Calculated properties

Compound; Space group; Method; Result
MgCsI3; P63/mmc; r²SCAN+rVV10; "unit-cell volume 400.7 Å³; number of formula units Z 2"
BiRu2LaO6; R32; WC; "unit-cell volume (hexagonal axes) 362.4 Å³; number of atoms in the cell 30; volume per atom 12.08 Å³"
Ni3Mn2La; Pmma; r2SCAN; unit-cell volume (Z = 2) 188.8 Å³
C10H8ClNO2S; P-1; HSE06+D3; "unit-cell volume 534.8 Å³; number of atoms in the cell 46; volume per atom 11.63 Å³"
Al8Ni4Co; R-3m; r2SCAN; "unit-cell volume (hexagonal axes, Z = 3) 540.1 Å³; volume per atom 13.85 Å³"
PdIrSi2; P4/mmm; PBEsol; unit-cell volume (4 atoms) 53.83 Å³
AlGaIn2N4; Cm; PBEsol; "unit-cell volume 212.3 Å³; number of atoms in the cell 16"
CaLiCl3; R3c; r²SCAN0; "unit-cell volume (hexagonal axes) 696.0 Å³; number of atoms in the cell 30"
Sc2Pd6B; Fm-3m; r2SCAN; "unit-cell volume (36 atoms) 539.3 Å³; volume per atom 14.98 Å³"
HgMgCs2Br6; Fm-3m; r2SCAN; "unit-cell volume 1330 Å³; number of formula units Z 4"
Nb; -; TPSS; "unit-cell volume 35.72 Å³; number of atoms in the cell 2"
CoNi3; P63/mmc; MACE-MPA-0 (machine-learned potential); "unit-cell volume 87.42 Å³; number of atoms in the cell 8"
Zn7Cu5; C2/m; r2SCAN; "unit-cell volume 305.0 Å³; number of formula units Z 2"
matlockite-type LaOCl; -; r²SCAN0; unit-cell volume (Z = 2) 116.9 Å³
Al2GaBAs4; Pmm2; GFN1-xTB (tight binding); "unit-cell volume 158.1 Å³; number of atoms in the cell 8; volume per atom 19.76 Å³"
Nb2Ti5O14; Cmmm; HSEsol; "unit-cell volume 890.4 Å³; number of atoms in the cell 84"